ZrRhPt in P63/mmc, hexagonal was studied in HSE06, where its conventional cell volume equals 98.18 Å³, its number of atoms in the cell equals 6 and its volume per atom equals 16.36 Å³. Within LDA, HfTaSb2 in P21, monoclinic is found to have a unit cell volume (Z = 2) of 160.5 Å³. Within r2SCAN, LaNiPdSbAs in P4/nmm, tetragonal is found to have a conventional cell volume of 198.5 Å³ and a number of atoms in the cell of 10. Within r²SCAN+U, VO2(M2) in C2/m is found to have a cell volume (24 atoms) of 237.1 Å³. Within r2SCAN, V2WAl in P42/mmc, tetragonal is found to have a unit cell volume of 114.7 Å³ and a number of formula units Z of 2. BiMoSbSe5 in P1, triclinic was studied in r²SCAN+rVV10, where its cell volume (80 atoms) equals 2178 Å³. Zr2B in R-3m, rhombohedral was studied in r2SCAN, where its unit cell volume (hexagonal axes) equals 306.5 Å³ and its number of formula units Z equals 6. MgCo3Al2 in P4/mmm was studied in PBEsol, where its cell volume (Z = 1) equals 71.30 Å³. ZrBeSi in P63/mmc, hexagonal was studied in r²SCAN+rVV10, where its unit cell volume equals 86.70 Å³ and its number of atoms in the cell equals 6. zinc-blende ZnS in F-43m, cubic was studied in PBEsol, where its volume of the unit cell (8 atoms) equals 153.6 Å³. FeAl3Si2 in I4cm, tetragonal was studied in r2SCAN, where its unit-cell volume (Z = 4) equals 343.0 Å³. InGa2TeSe2 in P3m1 was studied in HSE06+D3, where its unit cell volume equals 343.4 Å³ and its number of atoms in the cell equals 12. Ge3Si in P3m1 was studied in PBEsol, where its unit cell volume equals 178.0 Å³, its number of formula units Z equals 2 and its volume per atom equals 22.25 Å³. Within r²SCAN+U, Ba2FeScO6 in Fm-3m, cubic is found to have a volume of the conventional unit cell (Z = 4) of 514.0 Å³. NbWAl in Imma was studied in PBEsol, where its volume of the unit cell (Z = 4) equals 195.3 Å³. Within LDA, Li2AgAl in F-43m, cubic is found to have a conventional cell volume of 231.7 Å³, a number of atoms in the cell of 16 and a volume per atom of 14.48 Å³. cubic BaCl2 was studied in r²SCAN+rVV10, where its conventional cell volume equals 387.6 Å³, its number of atoms in the cell equals 12 and its volume per atom equals 32.30 Å³. C8H18N2Te4 in C2/m, monoclinic was studied in HSE06+D3(BJ), where its unit cell volume equals 861.0 Å³ and its number of formula units Z equals 2. Within PBEsol, μ-Ta6Fe7 is found to have a conventional cell volume (hexagonal axes) of 527.1 Å³ and a number of formula units Z of 3. Zr3Ti2Pt in Cmmm was studied in PBEsol, where its cell volume V (Z = 2) equals 225.3 Å³. Y6Co2Ru in Immm, orthorhombic was studied in r2SCAN, where its unit cell volume equals 853.2 Å³ and its number of formula units Z equals 4. Within RPBE, cubic Rb2SiF6 is found to have a volume of the unit cell (36 atoms) of 719.0 Å³. Within PBEsol, NaSrP in P-62m, hexagonal is found to have a cell volume (Z = 3) of 224.4 Å³ and a volume per atom of 24.94 Å³. CaPd2Al9 in I41/amd, tetragonal was studied in r2SCAN, where its unit cell volume (Z = 4) equals 818.4 Å³ and its volume per atom equals 17.05 Å³. Within r2SCAN, Rb2HgO2 in I4/mmm, tetragonal is found to have a unit cell volume of 246.3 Å³, a number of formula units Z of 2 and a volume per atom of 24.63 Å³. Within SevenNet-0+D3(BJ) (machine-learned potential), ordered GaP0.4As0.6 in R3m, rhombohedral is found to have a unit cell volume (hexagonal axes) of 651.3 Å³, a number of atoms in the cell of 30 and a volume per atom of 21.71 Å³. Within PBEsol, NiIn2 in I4/mcm, tetragonal is found to have a cell volume V (12 atoms) of 216.4 Å³. Within WC, Li3Lu2ScTe6 in P-31m, trigonal is found to have a cell volume V (12 atoms) of 310.8 Å³. Co4NiPt4Cu in Cm, monoclinic was studied in EAM (force field), where its unit-cell volume (Z = 2) equals 247.9 Å³. Within r2SCAN, half-Heusler TaCoSb is found to have a volume of the conventional unit cell of 208.2 Å³ and a number of atoms in the cell of 12. InGaAl2O6 in P-3m1, trigonal was studied in PBEsol, where its conventional cell volume equals 102.6 Å³ and its number of formula units Z equals 1. Within r2SCAN, Bi2Se3 in R-3c, rhombohedral is found to have a cell volume V (hexagonal axes) of 944.7 Å³ and a number of formula units Z of 6.